With PBEsol, with HSE06's band energies, we obtain for zinc-blende magnesium selenide [F-43m] a momentum relaxation time τm for holes of 13 fs, a hole mobility μh along the most favorable axis, calculated with full matrix elements of 17 cm2/V·s, a thermopower magnitude at a hole density of 10¹⁸ cm⁻³ from the same model of 540 uV/K, a valence-band DOS mass m*_DOS based on HSE06 band energies of 2.11 m_0, an electron mobility weighted by the density-of-states effective mass to the power 3/2 of 31 cm2/V·s and a weighted hole mobility μ(m*_DOS/me)^(3/2) of 52 cm2/V·s.

With PBEsol, with HSE06's band energies, we obtain for Ba2P7Br [P2_1/m] a momentum relaxation time τm for holes of 4 fs, a hole mobility μh along the most favorable axis, calculated with full matrix elements of 30 cm2/V·s, a thermopower magnitude at a hole density of 10¹⁸ cm⁻³ from the same model of 530 uV/K, a valence-band DOS mass m*_DOS based on HSE06 band energies of 1.71 m_0, an electron mobility weighted by the density-of-states effective mass to the power 3/2 of 24 cm2/V·s and a weighted hole mobility μ(m*_DOS/me)^(3/2) of 26 cm2/V·s.